Simulation summary

Compound	Symmetry	Theory	Result
La5AlSe4	I4/m, No. 87	r2SCAN+rVV10	plasma frequency 3.00 eV; rms electron group velocity at EF 5.00 ×10⁵ m/s; product of electrical resistivity ρ and carrier mean free path λ 28.2 ×10⁻¹⁶ Ω m²; minimum plasma frequency 2.76 eV; largest intraband plasma frequency 3.44 eV; ρλ product along the best axis 22.1 ×10⁻¹⁶ Ω m²
Pd2TiIn	Fm-3m, No. 225	r2SCAN	plasma frequency 3.96 eV; rms electron group velocity at EF 3.40 ×10⁵ m/s; product of electrical resistivity ρ and carrier mean free path λ 11.4 ×10⁻¹⁶ Ω m²
Y3MgN	Pm-3m, No. 221	r2SCAN	plasma frequency 1.82 eV; rms electron group velocity at EF 2.03 ×10⁵ m/s; product of electrical resistivity ρ and carrier mean free path λ 34.8 ×10⁻¹⁶ Ω m²
BaGaSn	P3m1, No. 156	r2SCAN	plasma frequency 3.27 eV; rms electron group velocity at EF 5.42 ×10⁵ m/s; product of electrical resistivity ρ and carrier mean free path λ 25.8 ×10⁻¹⁶ Ω m²; minimum plasma frequency 3.01 eV; largest intraband plasma frequency 3.39 eV; ρλ product along the best axis 24.4 ×10⁻¹⁶ Ω m²